## Mg6Pt2In (space group Immm, No. 71)
r2SCAN meta-GGA results
width of hyperbolic range: 0.00 eV
mean interband ε2 from 800 to 2500 nm: 53

## NiAgZn2 (space group P4/mmm, No. 123)
r2SCAN meta-GGA results
width of hyperbolic range: 0.00 eV
mean interband ε2 from 800 to 2500 nm: 12

## Mg2Ga7Al2 (space group P-1, No. 2)
r2SCAN meta-GGA results
width of hyperbolic range: 0.00 eV
mean interband ε2 from 800 to 2500 nm: 90

## RhZn2 (space group I41/amd, No. 141)
r2SCAN meta-GGA results
width of hyperbolic range: 0.00 eV
mean interband ε2 from 800 to 2500 nm: 29

## Ca2Au3 (space group Cmcm, No. 63)
r2SCAN meta-GGA results
width of hyperbolic range: 0.13 eV
mean interband ε2 from 800 to 2500 nm: 20

## CrZn12 (space group I4/mmm, No. 139)
r2SCAN meta-GGA results
width of hyperbolic range: 0.00 eV
mean interband ε2 from 800 to 2500 nm: 60

## Y2Pd2Pt4Si (space group I4/mmm, No. 139)
r2SCAN meta-GGA results
width of hyperbolic range: 0.00 eV
mean interband ε2 from 800 to 2500 nm: 30

## Sr2MgIn (space group P4/mmm, No. 123)
r2SCAN meta-GGA results
width of hyperbolic range: 0.00 eV
mean interband ε2 from 800 to 2500 nm: 33